Simulation summary

r2SCAN gives rhombohedral RbRuF6 (rubidium hexafluororuthenate(V)) in R-3m a K/G of 2.28, a longitudinal sound velocity of 2.81 km/s, a transverse elastic wave velocity vt of 1.48 km/s, a Debye velocity of 1.65 km/s, a ΘD of 195 K and a minimum lattice contribution to the thermal conductivity of 0.50 W/(m K).
r2SCAN gives tetragonal NbCo3In2 in P4/mmm (remark: metallic, and in good metals electrons carry most of the heat) a K/G of 1.96, a longitudinal sound velocity of 4.91 km/s, a transverse elastic wave velocity vt of 2.71 km/s, a Debye velocity of 3.02 km/s, a ΘD of 363 K and a minimum lattice contribution to the thermal conductivity of 0.94 W/(m K).